Simulation summary

Crystal	Symmetry	Case	Theory	Remark	Result
RbGeSbBr6	P312	-	SevenNet-l3i5 (machine-learned potential)	-	bulk modulus 10 GPa
PdPbS4	C2/m	at the lattice parameters of PdSnS4	rVV10	-	lowest optical phonon at the zone centre (negative if imaginary) 78.14 cm⁻¹
C_Si substitutional impurity at the CoSi2(110)∥Si(110) interface	-	2D concentration of 1.59×10¹⁴ atoms per cm²	DFT-HSE06	another sort of site lies lower; a lone dopant may differ; an idealized interface; the same calculation in r2SCAN failed its lab check	shift of the electron barrier (doped less clean) 0.02 eV
stillwellite-type barium borophosphate	-	K_Ba center	r2SCAN with HSE06 band edges	further charges may be stable	unpaired electrons (charge 0) 1; unpaired electrons (charge -1) 0.00
Bi2O2Se (bismuth oxyselenide)	C2/c	O_Se center	DD-RSH-CAM	-	transition level above valence band (+2/0) 0.91 eV; transition level below conduction band (+2/0) 0.74 eV
Pb2GeSSe5	P3m1	-	r2SCAN+rVV10	-	lowest optical phonon at the zone centre (negative if imaginary) -64.02 cm⁻¹
IrCu2Al3	P-3m1	-	PET-MAD-S 1.6 (machine-learned potential)	-	formation energy -0.5 eV/atom
Pt4Sn4Te3S	R3	-	r2SCAN+rVV10	-	theoretical band gap 0.2 eV
Ag2SbTe5	P-1	-	r2SCAN+rVV10	-	elastic constant (C24) 0.7 GPa; elastic constant (C25) 0.1 GPa; elastic constant (C26) -1.2 GPa; elastic constant (C34) -0.7 GPa; elastic constant (C35) -0.2 GPa; elastic constant (C36) -0.8 GPa
In3P2	P-3m1	-	DFT-r2SCAN	-	volume 25 Å³/atom
FrCuMgSe2	Cmme	-	r2SCAN+rVV10	-	electron density of states mass 0.40 m_e; effective density of conduction states at 300 K 6.3e+18 per cm³; distance to the next conduction band 0.62 eV; hole mass 1.7 m_e; hole density of states mass 3.1 m_e; effective density of valence states at 300 K 1.4e+20 per cm³
La2NTe	P4/nmm	-	r2SCAN+rVV10	-	absorption of a small sphere in water (400 to 700 nm) 7.3 μm²/μm³; absorption of a small sphere in water (700 to 1350 nm) 18 μm²/μm³
CsRuV2O8	C2/m	-	DFT-r2SCAN	-	mean Bader charge (Cs) 0.92 e; mean Bader charge (Ru) 2.28 e; mean Bader charge (V) 2.26 e; mean Bader charge (O) -0.96 e
BaTiO3	C2221	interstitial H	r2SCAN with HSE06 band edges	further charges may be stable	transition level above valence band (+1/0) 3.51 eV; transition level below conduction band (+1/0) 0.09 eV
FePd2Te2	Ibam	-	DFT-r2SCAN	-	states at Fermi level with spin-orbit coupling 0.44 per eV per atom
FrRu(SO4)2	C2/m	-	DFT-r2SCAN	-	energy above hull 0.0 meV/atom; density 4.56 g/cm³; formation energy with spin-orbit coupling -1.488 eV/atom
La3GeBi	Cmcm	-	r2SCAN+rVV10	-	elastic constant (C11) 89.0 GPa; elastic constant (C12) 33.0 GPa; elastic constant (C13) 28.0 GPa; elastic constant (C22) 49.5 GPa; elastic constant (C23) 31.7 GPa; elastic constant (C33) 117 GPa
Ca3Pt4Ga4	I-43m	-	DFT-r2SCAN	-	states at the Fermi level per eV per atom of its element (Ca 3d) 0.21; states at the Fermi level per eV per atom of its element (Pt 5d) 0.14; states at the Fermi level per eV per atom of its element (Ga 4s) 0.057; states at the Fermi level per eV per atom of its element (Ga 4p) 0.28
tetragonal PZT 50/50 (100) [perovskite (110)]/perovskite yttrium scandate (001) junction	-	-	r2SCAN+rVV10	-	shortest distance across 1.94 Å
Sc4Ru2Cu	R-3m	-	DFT-r2SCAN	-	states at the Fermi level per eV per atom of its element (Sc 3d) 0.77; states at the Fermi level per eV per atom of its element (Ru 4d) 0.25; states at the Fermi level per eV per atom of its element (Cu 3d) 0.031
double perovskite Ca2MgIrO6	-	-	DFT-r2SCAN	-	formation energy -2.3 eV/atom
perovskite neodymium manganite	-	temp. 600 K	r2SCAN+U	-	lattice thermal conductivity 3.4 W/(m K); isotopically pure lattice thermal conductivity 3.4 W/(m K); lattice thermal conductivity in 100 nm grains 2.8 W/(m K); lattice thermal diffusivity 1.1 mm²/s; isochoric heat capacity 3.23 MJ/(m³ K); heat capacity weighted anharmonic linewidth percent of frequency 4.2
RaSrGdBiO6	C2/c	-	DFT-r2SCAN	-	energy above hull 27 meV/atom; cohesive energy 5.24 eV/atom; density 8.06 g/cm³; formation energy with spin-orbit coupling -2.527 eV/atom
Er4Ni2InGe4	C2/m	-	DFT-r2SCAN	-	highest phonon energy 32 meV